rhombohedral CdPt₃ in R3̄m / DFT-LDA / volume of the unit cell (hexagonal axes, 12 atoms) 186.3 Å³
Fe2Ni2OsIr7 in Cmm2 / HSE06 hybrid DFT (remark: doubtful) / volume of the unit cell (Z = 4) 648.9 Å³